DFT results

* BaSiO3 (P212121): r2SCAN fixed-lattice dE_CBM/dT at 300 K -0.57 meV/K, ZPR_c at fixed lattice constants -207 meV, CBM renormalization at 300 K without thermal expansion -319 meV
* calcite-type AlBO3 (R-3c): r2SCAN temperature coefficient of the valence band edge at 300 K (fixed lattice) 0.24 meV/K, ZPR_v at fixed lattice constants 402 meV, valence band edge shift at 300 K (fixed lattice) 432 meV
* cubic BaSnO3: r2SCAN temperature coefficient of the valence band edge at 300 K (fixed lattice) 0.29 meV/K, ZPR_v at fixed lattice constants 205 meV, valence band edge shift at 300 K (fixed lattice) 249 meV
* orthorhombic DyAlO3: r2SCAN fixed-lattice dE_CBM/dT at 300 K -0.43 meV/K, ZPR_c at fixed lattice constants -293 meV, CBM renormalization at 300 K without thermal expansion -364 meV
* orthorhombic BaSi2O5: r2SCAN fixed-lattice dE_CBM/dT at 300 K -0.43 meV/K, ZPR_c at fixed lattice constants -217 meV, CBM renormalization at 300 K without thermal expansion -294 meV
* chalcopyrite CdSiAs2: r2SCAN temperature coefficient of the valence band edge at 300 K (fixed lattice) 0.08 meV/K, ZPR_v at fixed lattice constants 18 meV, valence band edge shift at 300 K (fixed lattice) 32 meV
* geikielite (MgTiO3) (R-3): r2SCAN temperature coefficient of the valence band edge at 300 K (fixed lattice) 0.36 meV/K, ZPR_v at fixed lattice constants 367 meV, valence band edge shift at 300 K (fixed lattice) 419 meV
* GeS2 (I-42d): r2SCAN temperature coefficient of the valence band edge at 300 K (fixed lattice) 0.34 meV/K, ZPR_v at fixed lattice constants 73 meV, valence band edge shift at 300 K (fixed lattice) 142 meV